Calculated properties

zirconium chromium silicide (Zr2Cr3Si4) (space group P2_1/c, monoclinic)
functional: r²SCAN
energy above the hull (EAH): 2 meV/atom
energy of cohesion: 5.06 eV atom⁻¹
DOS at the Fermi level: 0.32 per eV per atom
bare Sommerfeld coefficient: 6.84 mJ/(mol K²)
mass per unit volume: 5.74 g/cm^3

Sc3Ir2In (space group P4/mmm)
functional: r²SCAN
energy above the hull (EAH): 0.0 meV/atom
energy of cohesion: 5.73 eV atom⁻¹
DOS at the Fermi level: 0.33 per eV per atom
bare Sommerfeld coefficient: 4.74 mJ/(mol K²)
mass per unit volume: 9.39 g/cm^3
E_form (SOC): -0.929 eV atom⁻¹

YAgTeSe (space group Cmm2)
functional: r2SCAN+rVV10
50 K vibrational entropy: 34.0 J/(mol K)
100 K vibrational entropy: 79.6 J/(mol K)
200 K vibrational entropy: 140.8 J/(mol K)
298 K vibrational entropy: 178.8 J/(mol K)
600 K vibrational entropy: 247.6 J/(mol K)
1000 K vibrational entropy: 298.4 J/(mol K)

potassium lithium yttrium fluoride (KLiYF5) (space group P2_1/c, monoclinic)
functional: r²SCAN
constant-volume heat capacity (Cv, 50 K): 30.4 J/(mol K)
constant-volume heat capacity (Cv, 100 K): 83.2 J/(mol K)
constant-volume heat capacity (Cv, 200 K): 146.4 J/(mol K)
constant-volume heat capacity (Cv, 298 K): 171.2 J/(mol K)
constant-volume heat capacity (Cv, 600 K): 192.0 J/(mol K)
constant-volume heat capacity (Cv, 1000 K): 196.8 J/(mol K)